## Fm$\bar{3}$m Cs$_2$ZrCl$_6$ (110) with a P$\bar{3}$m1 ZrTe$_2$ (0001) overlayer
r2SCAN+rVV10 results
minimum atom–atom distance between film and substrate: 3.52 Å
interface dipole barrier: 0.0314 eV

## VCr$_2$Te$_4$ [C2/m]
r2SCAN results
net magnetization: 1.29 μB per atom

## AlCoLa(010) surface [P2$_1$/c], thickness t = 8.8 Å
r2SCAN results
DOS near E$_F$ (about ±0.2 eV): 0.653 states/eV per atom

## monoclinic HfO2 [P21/c], F on O's site next to a vacancy of Hf
HSE06 results
remark: the host may rearrange around F_O–v_Hf(0); the host may rearrange around v_Hf(0)
E$_{bind}$ (energy cost of separating the pair) for neutral pair from neutral constituents: 4.60 eV

## La$_{10}$Si$_8$O$_3$ [P6/mmm]
r2SCAN results
ε$_2$^inter(0.5 eV): 32
ε$_2$^inter(0.75 eV): 11
ε$_2$^inter(1 eV): 12
ε$_2$^inter(1.25 eV): 13
ε$_2$^inter(1.5 eV): 15
ε$_2$^inter(2 eV): 17

## ScBa$_2$O$_4$ [I4/mmm]
r2SCAN results
PDOS(E$_F$) of barium 5d orbitals per eV per atom of Ba: 0.061
PDOS(E$_F$) of scandium 3d orbitals per eV per atom of Sc: 0.021
PDOS(E$_F$) of oxygen 2p orbitals per eV per atom of O: 1.02

## PtTa$_5$ [Cmmm]
BEEF-vdW results
computed electronic band gap: 0.00 eV

## LaBa$_3$ [Pmm2]
PET-OMAD-S (machine-learned potential) results
E$_{form}$: 0.22 eV atom⁻¹

## VNbBa$_2$O$_6$ [I4/mmm]
r2SCAN+U results
n(Ba 5p) per atom summed over filled states: 5.9
occupied Ba 5p band center relative to the valence band maximum: -11.66 eV
n(Nb 4d) per atom summed over filled states: 2.6
occupied Nb 4d band center relative to the valence band maximum: -4.84 eV
n(V 3d) per atom summed over filled states: 3.1
occupied V 3d band center relative to the valence band maximum: -2.23 eV

## MgMnN2 [R-3m]
r2SCAN results
site magnetic moment (max.): 2.56 μ_B
magnetisation μ$_{0M}$: 0.00 T
energy of the lowest non-ferromagnetic order relative to the ferromagnetic state: -38 meV per magnetic atom

## Au$_3$Ni$_4$YO$_{12}$ [Im$\bar{3}$]
r2SCAN+U results
ε$_2$^inter(3 eV): 4.5
ε$_2$^inter(5 eV): 6.6

## C15 Fe$_2$Sc(100) surface, outermost layer a half layer of Fe, subsurface Sc
r2SCAN results
shift of the outer Fe atoms toward the vacuum, relative to the slab midplane: -0.14 Å

## Au$_2$Ba$_3$ [R$\bar{3}$]
r2SCAN results
ρλ along the worst axis: 44.1 ×10⁻¹⁶ Ω m²
spin polarization of the current: 6 %

## NbNaN$_2$(10$\bar{1}$7) surface [R$\bar{3}$m], outermost layer a half layer of Na, subsurface N, from the bulk band edges
r2SCAN results
surface ionization potential: 3.27 eV

## Mg2In2S5 [R3m]
r2SCAN+rVV10 results
V/N: 23.1 Å³ per atom

## AlBiTeO$_6$ [P$\bar{3}$1c], conduction-band electrons
HSE06+SOC results
max. power factor/τ (T = 600 K): 18 ×10¹⁰ W/(m K² s)
max. power factor/τ (T = 900 K): 25 ×10¹⁰ W/(m K² s)

## monolayer WSSe (Se side down) on Ni(111)
r2SCAN+rVV10 results
unrelaxed separation energy per unit area: 1.022 J/m^2
vertical separation d$_z$ at the interface: 2.374 Å
work function Φ of the contact: 4.992 eV
sheet-induced vacuum level shift: -0.108 eV

## NiRa$_2$F$_6$ [I4/mmm]
r2SCAN+U results
m$_e$* (∥ ab): 4.7 m_0

## Sc2RuPt [P4/mmm]
r2SCAN results
plasma frequency: 4.72 eV
root-mean-square Fermi velocity: 7.73 ×10⁵ m/s
bulk resistivity × electron mean free path: 17.6 ×10⁻¹⁶ Ω m²
smallest principal plasma frequency: 4.14 eV
maximum plasma frequency: 5.71 eV
electrical resistivity times electron mean free path (ρ·λ) for transport along the best axis: 12.5 ×10⁻¹⁶ Ω m²

## NaBS$_2$O$_8$ [P2/c], temperature: 300 K
r2SCAN results
median phonon group velocity (heat-carrying modes, minimum-κ direction): 1.8 km/s
median lifetime of the phonons responsible for heat conduction along the hardest heat-flow direction: 3.4 ps

## CoCu$_2$SiO$_5$(11$\bar{1}$) surface [C2/m], outermost layer a half layer of Cu, subsurface Cu and O
r2SCAN+U results
occupied surface-state level above the bulk VBM: 0.21 eV
empty surface state depth below E$_C$: 0.56 eV
half the trace of the surface stress tensor (tensile positive): 0.0 N/m

## RhCoMn$_2$Ti$_2$Si$_2$ [P$\bar{4}$m2]
r2SCAN results
energy above the convex hull: 83 meV atom⁻¹
crystal binding energy relative to isolated atoms: 5.04 eV atom⁻¹
mass density: 7.32 g/cc

## strontium hydroxide iodide (Sr(OH)I) [Pnma]
r2SCAN results
m*$_h$,b: 0.41 m_0
effective hole mass along the crystallographic c axis: 6.5 m_0
a-axis hole effective mass: 10 m_0

## Tl$_2$FrF$_7$ [Cmmm]
r2SCAN shifted to the HSE06 gap results
refractive index n$_a$ at 589 nm: 1.68
index of refraction for b-polarized light (589 nm): 1.66
real part of the refractive index for E ∥ c at 589 nm: 1.65

## FeBaSi$_4$O$_{10}$ [P4/ncc]
r2SCAN+U results
ab-plane hole mass: 42 m_0

## GaZr$_4$SiC$_2$ [P$\bar{6}$m2]
HSE03 results
lowest zone-center optical phonon frequency (negative if imaginary): 76.46 cm-1

## Ni$_2$SrTeO$_6$ [R3], temperature: 300 K
r2SCAN+U results
κ$_L$,a: 4.7 W/(m K)
κ$_{lat}$ (b axis): 4.7 W/(m K)
c-axis phonon thermal conductivity k$_{ph}$: 4.7 W/(m K)

## ZrAlMnO$_5$ [P2$_1$/c]
HSE06 results
site magnetic moment (max.): 3.25 μ_B
magnetisation μ$_{0M}$: 0.00 T
energy of the lowest non-ferromagnetic order relative to the ferromagnetic state: -35 meV per magnetic atom

## Cmc2$_1$ SrBi$_2$Ta$_2$O$_9$ (100) with a P$\bar{3}$m1 CaI$_2$ (0001) overlayer
r2SCAN+rVV10 results
minimum atom–atom distance between film and substrate: 2.34 Å

## AlIr$_2$LaB [Cmcm]
r2SCAN results
D(E$_F$): 0.51 per eV per atom

## ScBeB [P63/mmc]
r2SCAN results
net magnetization: 0.00 μB per atom

## lithium indium oxide (LiInO$_2$) [Fd$\bar{3}$m]
r2SCAN+rVV10 results
V/N: 10.9 Å³ per atom